Computed values

MnN₄Pu₂Sr (Cmcm)
functional: r2SCAN meta-GGA
Mn quadrupolar coupling constant C_Q (absolute value): 25.0 MHz
highest Mn NQR frequency: 6.75 MHz

CuSrZn (C2/m)
functional: r2SCAN meta-GGA
Cu quadrupolar coupling constant C_Q (absolute value): 20.6 MHz
highest Cu NQR frequency: 11.7 MHz
EFG V_zz (Zn): 3.94 ×10²¹ V/m²
quadrupole asymmetry parameter for zinc: 0.25
Zn quadrupolar coupling constant C_Q (absolute value): 11.6 MHz
highest Zn NQR frequency: 3.44 MHz